Computed values

According to PET-OMat-S (machine-learned potential), HfTa5Sn2 in P-4m2 has a volume of the conventional unit cell (Z = 1) of 153.9 Å³.
At the r2SCAN0 level, InSc7Y8O24 in P-1 shows a volume of the conventional unit cell of 486.8 Å³ and a number of atoms in the cell of 40.
According to DFT (PBEsol), Pb2MgS2Se in I4/mmm has a volume of the conventional unit cell (12 atoms) of 289.0 Å³.
According to rev-vdW-DF2, RbSi in P3m1 has a volume of the conventional unit cell of 145.4 Å³ and a number of atoms in the cell of 4.